Computed values

compound  space group  system  method  remark  result
KB5O6(OH)4·2H2O  Aea2  holes in the valence band  r²SCAN + SOC  The holes are so heavy that they may hop rather than move in bands, which the calculation assumes  Seebeck coefficient S at T = 600 K and doping concentration 1e+18 cm⁻³ 760 μV K⁻¹; Seebeck coefficient S at T = 600 K and doping concentration 1e+19 cm⁻³ 561 μV K⁻¹; Seebeck coefficient S at T = 600 K and doping concentration 1e+20 cm⁻³ 363 μV K⁻¹; Seebeck coefficient S at T = 600 K and doping concentration 1e+21 cm⁻³ 161 μV K⁻¹
Nb6InBi  Pm-3  -  r²SCAN  -  plasma frequency 3.25 eV; root mean square (RMS) electron velocity on the Fermi surface 2.29 ×10⁵ m/s; bulk resistivity × electron mean free path 12.0 ×10⁻¹⁶ Ω m²; degree of spin polarization of the current -9 %